Simulation summary

| Compound | Space group | Theory | Remark | Formation energy per atom [eV per atom] | observed |
|---|---|---|---|---|---|
| La6AuN | R-3 | DFT-r2SCAN | - | -0.6 | - |
| K2Pd3Te4 | Fmmm | DFT (LDA) | doubtful: it relaxed to a cell whose proportions differ from the given one's by over 8% | -0.6 | - |
| monoclinic BiCaO3 | C2/m | DFT-r2SCAN | - | -2.0 | - |
| Tl2PdAs4Se6S2 | C2/m | r2SCAN+rVV10 | - | -0.2 | - |
| Sc4Bi3SbSe4 | I4mm | SCAN | doubtful: it includes the strain energy of another functional's geometry | -1.2 | - |
| AgScSe2 | R-3m | DFT-r2SCAN | - | -1.2 | - |
| monoclinic V2ZrS2Se4 | C2/m | r2SCAN+rVV10 | - | -1.1 | - |
| fergusonite LuNbO4 | C2/c | DFT-r2SCAN | - | -3.4 | - |
| orthorhombic CuY2Se | Cmcm | r2SCAN+rVV10 | - | -1.1 | - |
| hexagonal Ga3AuMg3Ge2 | P-62m | rVV10 | - | -0.2 | - |
| triclinic AuAsS4 | P-1 | r2SCAN+rVV10 | - | 0.0 | - |
| Al3Ge | Pm-3m | DFT-r2SCAN | - | 0.2 | - |
| trigonal Mn2AgTl3Cl8 | P-3m1 | r2SCAN+U+rVV10 | - | -1.2 | - |
| rhombohedral Fe3Pt2Pd3 | R-3m | DFT-r2SCAN | not the ground state | -0.2 | - |
| scheelite strontium tungsten oxide | I4_1/a | DFT-r2SCAN | - | -2.9 | formation enthalpy -393 kcal/mol (298 K) |
| tetragonal RuCeSiH | P4/nmm | DFT-r2SCAN | - | -0.8 | - |